{"formula": "YCdCu", "sg": "I4mm, No. 107", "xc": "HSE06", "average DOS within approximately ±0.2 eV of the Fermi level [states/eV per atom]": 0.505, "average Fermi velocity [10⁵ m/s]": 6.204, "polycrystalline shear modulus in the Voigt-Reuss-Hill approximation [GPa]": 30.91, "polycrystalline Young's modulus (Hill) [GPa]": 80.05, "elastic modulus C11 [GPa]": 93.85, "elastic modulus C12 [GPa]": 43.93}
{"formula": "Nb2V3Ni", "sg": "R-3m, No. 166", "xc": "PBEsol", "lowest zone-centre optic mode frequency (negative when imaginary) [cm⁻¹]": 140.0}
{"formula": "BaSr2Ga2Ge2", "sg": "Immm, No. 71", "xc": "r2SCAN", "stiffness matrix element C44 [GPa]": 31.2, "stiffness matrix element C55 [GPa]": 29.3, "stiffness matrix element C66 [GPa]": 36.9}
{"formula": "(100)-oriented PtCrO4 surface", "sg": "I41md, No. 109", "xc": "r2SCAN", "surface energy per unit area [J/m^2]": 1.34}
{"formula": "FrK2Sc(PO4)2", "sg": "P-3m1, No. 164", "xc": "HSE06", "calculated direct band gap [eV]": 6.28, "calculated E_g^SOC [eV]": 6.13, "calculated minimum direct band gap with spin-orbit coupling [eV]": 6.25}
{"formula": "La4PtSeS2", "sg": "P2/m, No. 10", "case": "P dopant on a Se site (PSe), site fraction 1/4", "xc": "mBEEF", "remark": "doubtful: it includes the strain energy of another functional's geometry", "energy of substitution [eV]": 0.70}
{"formula": "SmTiO3", "sg": "Pnma, No. 62", "xc": "r2SCAN+U", "shear modulus G [GPa]": 73, "elastic modulus [GPa]": 194}
{"formula": "C3H12N12O2", "sg": "P-1, No. 2", "xc": "r2SCAN+rVV10 shifted to the HSE06 gap", "static index of refraction (electronic only)": 1.70, "high-frequency dielectric constant": 2.89, "589 nm refractive index": 1.74, "long-wavelength Δn": 0.248, "Δn at 589 nm": 0.284, "Abbe number": 28}
{"formula": "Mg2GaSi", "sg": "Amm2, No. 38", "xc": "r2SCAN", "D(E_F) [per eV per atom]": 0.16}
{"formula": "CaAs", "sg": "P-62m, No. 189", "case": "electron carriers", "xc": "HSE06+SOC", "maximum power factor divided by relaxation time at 300 K with a Seebeck coefficient magnitude of at least 100 μV/K [×10¹⁰ W/(m K² s)]": 16, "maximum power factor divided by relaxation time at 600 K with a Seebeck coefficient magnitude of at least 100 μV/K [×10¹⁰ W/(m K² s)]": 51}
{"formula": "Ba6Mn5O15", "sg": "R32, No. 155", "xc": "HSE06", "high-frequency dielectric constant": 4.44, "RI": 2.11, "linear birefringence": 0.278, "optical reflectivity at photon energies below E_g": 0.127, "electronic polarizability [Å³ per formula unit]": 48.0}
{"formula": "Sr2SnO4", "sg": "P42/ncm, No. 138", "case": "-0.5% uniaxial strain parallel to [001]", "xc": "PBEsol0", "threshold energy for strong absorption (10 per micrometer) [eV]": 6.142, "reflectivity R(λ = 589 nm) [%]": 8.391, "589 nm refractive index": 1.816, "k at 589 nm": 0.000, "193 nm refractive index": 2.168, "k at 193 nm": 0.205}